According to MACE-MPA-0 (machine-learned potential), Ag1 Co1 Ni1 [Imm2] (lattice fixed to that of CoNiCu) has a frequency of the lowest Γ-point optical mode (negative values denote imaginary frequencies) of 175.3 cm^-1.

At the DFT-LDA level, F4 Si1 [I-43m] shows a frequency of the lowest Γ-point optical mode (negative values denote imaginary frequencies) of 201.2 cm^-1.

At the GGA-PBEsol level, In2 Mg1 Se6 Zn2 [P1] (+2% biaxial (100) strain at constant perpendicular cell length) shows a frequency of the lowest Γ-point optical mode (negative values denote imaginary frequencies) of 44.98 cm^-1.

According to GGA-PBEsol, Li2O [Pnma] has a frequency of the lowest Γ-point optical mode (negative values denote imaginary frequencies) of 161.1 cm^-1.

According to GGA-PBEsol, Cd1 Cl3 Li1 [Pm-3m] has a frequency of the lowest Γ-point optical mode (negative values denote imaginary frequencies) of -184.3 cm^-1.

According to GGA-PBEsol, CaZnGeSe4 [I-4] has a frequency of the lowest Γ-point optical mode (negative values denote imaginary frequencies) of 58.49 cm^-1, a mean high-frequency relative permittivity of 6.648, a long-wavelength refractive index n_∞ averaged over polarisation directions of 2.578 and a signed birefringence (n_ε − n_ω) of -0.157.

At the HSE12s level, In1 N1 Sr1 [P4/nmm] shows a frequency of the lowest Γ-point optical mode (negative values denote imaginary frequencies) of 84.00 cm^-1.

At the GGA-PBEsol level, Ba2 Cu1 F1 O2 [R-3m] (+1% equibiaxial strain in (0001)) shows a frequency of the lowest Γ-point optical mode (negative values denote imaginary frequencies) of 46.68 cm^-1, a mean high-frequency relative permittivity of 3.742, a long-wavelength refractive index n_∞ averaged over polarisation directions of 1.935 and a signed birefringence (n_ε − n_ω) of -0.131.

According to GGA-PBEsol, C3 O1 Zr4 [R-3m] has a frequency of the lowest Γ-point optical mode (negative values denote imaginary frequencies) of 102.9 cm^-1.

At the GGA-PBEsol level, SrCu2O2 [I41/amd] (-1% uniaxial strain along [001]) shows a frequency of the lowest Γ-point optical mode (negative values denote imaginary frequencies) of 51.52 cm^-1, a mean high-frequency relative permittivity of 6.280, a long-wavelength refractive index n_∞ averaged over polarisation directions of 2.506 and a signed birefringence (n_ε − n_ω) of -0.078.

At the GGA-PBEsol level, chalcopyrite CuGaS2 (-0.75% equibiaxial strain in (001)) shows a frequency of the lowest Γ-point optical mode (negative values denote imaginary frequencies) of 84.07 cm^-1.

At the HSE level, ScPt5As [P4/mmm] shows a frequency of the lowest Γ-point optical mode (negative values denote imaginary frequencies) of 82.45 cm^-1.

According to r²SCAN, O1 Po2 Rb6 [P-3m1] has a frequency of the lowest Γ-point optical mode (negative values denote imaginary frequencies) of 30.34 cm^-1, a mean high-frequency relative permittivity of 4.054 and a long-wavelength refractive index n_∞ averaged over polarisation directions of 2.014.

At the r2SCAN+D3(BJ) level, 1T-TiS2 shows a frequency of the lowest Γ-point optical mode (negative values denote imaginary frequencies) of 138.1 cm^-1.

At the rev-vdW-DF2 level, Cs1 H1 Se1 [I4mm] shows a frequency of the lowest Γ-point optical mode (negative values denote imaginary frequencies) of -39.62 cm^-1.

At the r²SCAN level, Mg1 O1 [P3m1] shows a frequency of the lowest Γ-point optical mode (negative values denote imaginary frequencies) of 98.62 cm^-1.

At the GGA-PBEsol level, MgZrIrRh [F-43m] (on the lattice of MgTiIrRh) shows a frequency of the lowest Γ-point optical mode (negative values denote imaginary frequencies) of 190.2 cm^-1, an EPC constant λ of 0.057 and a mean free path l_e of conduction electrons at 300 K of 47.88 nm.

At the GGA-PBEsol level, MgYPdCu [F-43m] shows a frequency of the lowest Γ-point optical mode (negative values denote imaginary frequencies) of 79.78 cm^-1, an EPC constant λ of 0.670 and a mean free path l_e of conduction electrons at 300 K of 4.614 nm.

At the MACE-MPA-0 (machine-learned potential) level, PdAg3 [I4/mmm] shows a frequency of the lowest Γ-point optical mode (negative values denote imaginary frequencies) of 107.9 cm^-1.

According to GGA-PBEsol, B20 NiSi (-3% biaxial (001) strain at constant perpendicular cell length) has a frequency of the lowest Γ-point optical mode (negative values denote imaginary frequencies) of 110.2 cm^-1.

At the r²SCAN level, Cu1 Rh5 [P4/mmm] (pressure: 8 GPa) shows a frequency of the lowest Γ-point optical mode (negative values denote imaginary frequencies) of 97.43 cm^-1.

According to GGA-PBEsol, Al2 P1 Sb1 [Cm] has a frequency of the lowest Γ-point optical mode (negative values denote imaginary frequencies) of 51.96 cm^-1.

At the PET-MAD-S 1.6 (machine-learned potential) level, Ag1 Sc1 Y2 [P4/mmm] shows a frequency of the lowest Γ-point optical mode (negative values denote imaginary frequencies) of 89.24 cm^-1.

According to r²SCAN, Ba3 In2 O6 [I4/mmm] (ε = +2% along [110], all other strain components zero) has a frequency of the lowest Γ-point optical mode (negative values denote imaginary frequencies) of 53.63 cm^-1, a mean high-frequency relative permittivity of 4.286 and a long-wavelength refractive index n_∞ averaged over polarisation directions of 2.070.

According to GGA-PBEsol, Cu3 O4 Sr1 [Cmmm] (remark: doubtful) has a frequency of the lowest Γ-point optical mode (negative values denote imaginary frequencies) of 123.3 cm^-1.

According to r²SCAN, K2PdClBr3 [Amm2] has a frequency of the lowest Γ-point optical mode (negative values denote imaginary frequencies) of 47.16 cm^-1, a mean high-frequency relative permittivity of 2.910 and a long-wavelength refractive index n_∞ averaged over polarisation directions of 1.706.

According to DFT-LDA, Al2 C1 [P6_3/mmc] has a frequency of the lowest Γ-point optical mode (negative values denote imaginary frequencies) of 78.22 cm^-1.

According to MACE-MPA-0 (machine-learned potential), In2 Te1 [R-3m] (pressure: 4 GPa) has a frequency of the lowest Γ-point optical mode (negative values denote imaginary frequencies) of 54.15 cm^-1.

At the PET-MAD-S 1.6 (machine-learned potential) level, Cu3Ga [Pm-3m] shows a frequency of the lowest Γ-point optical mode (negative values denote imaginary frequencies) of 166.1 cm^-1.

According to r²SCAN, Al2 Mn1 Pb1 [I4/mmm] (lattice fixed to that of MnGaAl2) has a frequency of the lowest Γ-point optical mode (negative values denote imaginary frequencies) of 128.5 cm^-1.

According to PET-OMat-S (machine-learned potential), Cs2 S4 Sc1 Y1 [P-3m1] has a frequency of the lowest Γ-point optical mode (negative values denote imaginary frequencies) of 46.44 cm^-1, an orientation-averaged phonon thermal conductivity at 300 K of 2.678 W/(m·K), a κ_L perpendicular to c at 300 K of 3.140 W/(m·K), a κ_ph ∥ c at 300 K of 1.752 W/(m·K) and an average lattice thermal conductivity of the isotopically pure crystal at 300 K of 2.682 W/(m·K).

According to PET-OMat-S+D3(BJ) (machine-learned potential), C2H4O2SSe [Pc] (pressure: 6 GPa) has a frequency of the lowest Γ-point optical mode (negative values denote imaginary frequencies) of 81.71 cm^-1.